DFT results

AlGaCu6 in Pmm2 by r²SCAN → ω_p 8.07 eV, Fermi velocity v_F (rms) 9.94 ×10⁵ m/s, ρ·λ 7.86 ×10⁻¹⁶ Ω m², smallest principal plasma frequency 7.30 eV, highest plasma frequency ω_p in any direction 9.00 eV, ρλ along the most favorable axis 6.69 ×10⁻¹⁶ Ω m²
Sr3AlSb3 in Cmce, holes by r2SCAN + spin-orbit coupling (remark: The undoped crystal's own electrons and holes change the coefficient by 10 μV/K or more up to 10¹⁹ per cm³ at 900 K, and the second set's often at heavier doping and lower temperature too. Those values hang on the gap, and on giving electrons and holes the same relaxation time. r2SCAN usually makes a gap too narrow. HSE06 gives these bands a gap of 0.83 eV) → max. power factor/τ (T = 300 K) 5.3 ×10¹⁰ W/(m K² s), max. power factor/τ (T = 600 K) 13 ×10¹⁰ W/(m K² s), max. power factor/τ (T = 900 K) 18 ×10¹⁰ W/(m K² s)
Y4GaAs5 in Imm2 by r²SCAN → wavenumber of the lowest-lying optical phonon at the Brillouin zone centre (negative if imaginary) 28.46 cm-1
glassy hafnium scandium aluminum lanthanum oxide (Sc/(Hf+Sc+Al+La) = 0.23, Al/(Hf+Sc+Al+La) = 0.19, La/(Hf+Sc+Al+La) = 0.1) by r2SCAN+rVV10 (remark: a learned potential made the glass) → ε_∞ 4.04, static dielectric constant 17.7
Ba4Te3S in Pmmm by r2SCAN+rVV10 → square root of the per-axis mean-square displacement (MSD) of Ba at 298 K 0.119 angstrom, square root of the per-axis mean-square displacement (MSD) of Te at 298 K 0.110 angstrom, square root of the per-axis mean-square displacement (MSD) of S at 298 K 0.128 angstrom
CoMoP2 in P6_3/mmc by r²SCAN → enthalpy of formation -0.62 eV per atom
SrNbSi2O7 in C2 by r²SCAN → magnetization M 0.09 Bohr magnetons per atom
K6H2Cl3F in C2/m by r2SCAN+rVV10 → CBM effective mass 0.98 m_0